Computed values

r2SCAN+U and HSE06 predicts that tetragonal Mn2VF6 (manganese vanadium fluoride) (P4_2/mnm) has a highest LO frequency of the IR-active modes of 519 cm^-1.
r²SCAN predicts that monoclinic AmTi2O6 (americium titanium oxide) (C2/m) has a hole effective mass at 23° from the normal to the ab plane of 5.4 m0, a hole effective mass along b of 6.5 m0 and an effective hole mass mh parallel to [10−1] of 21 m0.
GGA-PBEsol gives a thin (001)-oriented layer of Pd-In compound PdIn (ca. 10 Å thick, outermost indium exchanged for tin) an average nearest-neighbor distance of 2.693 Å, a thickness between the outermost atoms of 8.714 Å and a minimum distance d_min from a substitution site to any atom in the rest of the slab of 2.728 Å.
r2SCAN+U gives rhombohedral BaMn(SO4)2 (R-3) a bulk-to-shear modulus ratio of 1.81, a compressional wave velocity of 4.97 km/s, a transverse wave speed cT of 2.80 km/s, a vm of 3.12 km/s, a Debye characteristic temperature of 393 K and a glass limit of κ_lat of 1.1 W/mK.